Simulation summary

Compound & Symmetry & Case & Method & Remark & Result \\
\hline
Ba2NdMoO6 & P-1 & (100) surface, ending in half a plane of Nd over O & r2SCAN+U & The ionisation energy lies outside the usual range, so it may be wrong; 4f levels left out & empty surface state depth below E$_C$ 0.44 eV; direction-averaged surface stress (tensile positive) 0.4 N/m \\
Mg$_2$ZnBi$_2$ & Ibam & - & r2SCAN+rVV10 & - & density of electronic states at ε$_F$ 0.16 per eV per atom \\
BeZn2SeTe2 & P3m1 & - & PET-OMAD-S (machine-learned potential) & - & stiffness matrix element C44 24.60 GPa; Poisson's ratio (Hill) 0.279; longitudinal acoustic velocity (polycrystalline average) 4.146 km s⁻¹; transverse elastic wave velocity in the polycrystal 2.295 km s⁻¹; Debye temperature from elastic wave velocities 263.4 K \\
Ti$_6$IrZn$_5$ & Cmmm & - & r²SCAN & - & elastic constant C$_{44}$ 96.4 GPa; elastic constant C$_{55}$ 101 GPa; elastic constant C$_{66}$ 14.3 GPa \\
LiSbBr6 & C2/m & - & r2SCAN+rVV10 & - & heat of formation -0.7 eV per atom \\
Rh$_2$AuZn$_9$ & P4/mmm & - & r²SCAN & - & electric field gradient (EFG) V$_{zz}$ at rhodium nuclei -0.70 ×10²¹ V/m²; asymmetry parameter of the electric field gradient at Rh 0.00 \\
β-tin monosulfide & - & point defect Cl$_{S}$ & r2SCAN+rVV10 with HSE06 band edges & By its imaginary polar vibration the perfect crystal would distort at 0 K, and these numbers are for the undistorted form & trap level E$_t$ − E$_v$ (0/+1) 0.56 eV; trap depth E$_c$ − E$_t$ (0/+1) 0.00 eV \\
ScPaTe$_4$ & C2/m & - & r2SCAN+rVV10 & - & theoretical energy band gap of an isolated layer 1.12 eV; theoretical monolayer band gap with spin-orbit coupling 0.88 eV \\
Zn$_4$MnSe$_5$ & I-4 & - & r2SCAN+rVV10 & - & m$_e$* (∥ ab) 0.18 m_0; effective mass of electrons along the crystallographic c axis 0.20 m_0 \\
Rb$_2$USb$_2$Se$_6$ & C2/m & - & r2SCAN+rVV10 & - & mean Bader basin volume V$_{Bader}$ of Rb 29.5 Å^3; mean Bader basin volume V$_{Bader}$ of U 21.1 Å^3; mean Bader basin volume V$_{Bader}$ of Sb 22.3 Å^3; mean Bader basin volume V$_{Bader}$ of Se 37.1 Å^3 \\
CrAsSe3 & Pnma & - & r2SCAN+rVV10 & - & net spin moment 0.6 Bohr magnetons per atom \\
Ca$_2$RhAl$_3$ & R-3m & - & r²SCAN & - & Ca 3d partial density of states at the Fermi level per eV per Ca atom 0.35; Rh 4d partial density of states at the Fermi level per eV per Rh atom 0.47; Al 3p partial density of states at the Fermi level per eV per Al atom 0.39 \\